{"compound": "Mo4SnGeC2", "space_group": "P-6m2", "method": "DFT (LDA)", "conventional cell volume [Å³]": 108.5, "number of formula units Z": 1}
{"compound": "Zn2GaSe3I", "space_group": "P1", "method": "r2SCAN+rVV10", "conventional cell volume (Z = 1) [Å³]": 179.3, "volume per atom [Å³]": 25.61}
{"compound": "HfPdPb", "space_group": "F-43m", "method": "DFT-PBEsol", "conventional cell volume (12 atoms) [Å³]": 257.4}
{"compound": "La3ZnSi3", "space_group": "Imm2", "method": "DFT (r2SCAN)", "conventional cell volume [Å³]": 343.4, "number of formula units Z": 2}
{"compound": "TaVSi2Sb2", "space_group": "P4mm", "method": "DFT (r2SCAN)", "conventional cell volume [Å³]": 103.5, "number of atoms in the cell": 6, "volume per atom [Å³]": 17.26}
{"compound": "Sr2IrZn", "space_group": "R3m", "method": "DFT-PBEsol", "conventional cell volume (hexagonal axes) [Å³]": 377.4, "number of atoms in the cell": 12}
{"compound": "Sc5NbRu8In2", "space_group": "P2/m", "method": "hybrid DFT (HSE06)", "conventional cell volume [Å³]": 257.3, "number of atoms in the cell": 16}
{"compound": "SnSTe", "space_group": "P2/m", "method": "DFT (LDA)", "conventional cell volume [Å³]": 157.9, "number of formula units Z": 2}
{"compound": "h-ZrRuP", "space_group": "P-62m", "method": "DFT (r2SCAN)", "conventional cell volume [Å³]": 137.0, "number of formula units Z": 3}
{"compound": "vacancy-ordered double perovskite potassium hexaiodotellurate", "space_group": "P21/c", "method": "DFT-PBE", "conventional cell volume [Å³]": 820.4, "number of atoms in the cell": 18, "volume per atom [Å³]": 45.58}
{"compound": "Cd2Zn2SeTe3", "space_group": "R3m", "method": "Stillinger-Weber (force field)", "conventional cell volume (hexagonal axes) [Å³]": 706.4, "number of formula units Z": 3}
{"compound": "Pb4SSe2Te", "space_group": "Cccm", "method": "DFT (r2SCAN)", "conventional cell volume [Å³]": 965.8, "number of formula units Z": 4}
{"compound": "LiNbO3-type ZnTiO3", "space_group": "R3c", "method": "DFT-PBEsol", "conventional cell volume (hexagonal axes, Z = 6) [Å³]": 305.5}
{"compound": "Pr2CoC", "space_group": "Cmcm", "method": "DFT (r2SCAN)", "conventional cell volume [Å³]": 345.6, "number of formula units Z": 4, "volume per atom [Å³]": 21.60}
{"compound": "La2Ag2ZnHgGa4", "space_group": "C222", "method": "hybrid DFT (HSE06)", "conventional cell volume [Å³]": 424.8, "number of formula units Z": 2, "volume per atom [Å³]": 21.24}
{"compound": "Zr2BeBC2", "space_group": "R-3m", "method": "DFT (r2SCAN)", "conventional cell volume (hexagonal axes) [Å³]": 392.0, "number of formula units Z": 6}
{"compound": "InGaAlSb3", "space_group": "P3m1", "method": "DFT-PBE", "conventional cell volume (12 atoms) [Å³]": 386.4}
{"compound": "Co5Pt", "space_group": "P-62m", "method": "DFT-PBE", "conventional cell volume (Z = 1) [Å³]": 70.68}
{"compound": "HfVNb2N4", "space_group": "Pmm2", "method": "MACE-MPA-0 (machine-learned potential)", "conventional cell volume [Å³]": 84.04, "number of formula units Z": 1}
{"compound": "Ga3PO7", "space_group": "R3m", "method": "r2SCAN+rVV10", "conventional cell volume (hexagonal axes) [Å³]": 361.8, "number of formula units Z": 3}
{"compound": "Ba3Mg3CdAu4", "space_group": "Cm", "method": "DFT (r2SCAN)", "conventional cell volume [Å³]": 595.6, "number of formula units Z": 2}
{"compound": "Y2MnAl3", "space_group": "P63/mmc", "method": "DFT (r2SCAN)", "conventional cell volume (Z = 2) [Å³]": 241.6}
{"compound": "MgZrF6", "space_group": "C2/m", "method": "DFT (r2SCAN)", "remark": "doubtful: the cell's symmetry or starting geometry may have kept it from a lower structure", "conventional cell volume [Å³]": 253.8, "number of atoms in the cell": 16}
{"compound": "Nb3WS5Te3", "space_group": "Cm", "method": "PBE+D3(BJ)", "conventional cell volume [Å³]": 500.8, "number of formula units Z": 2}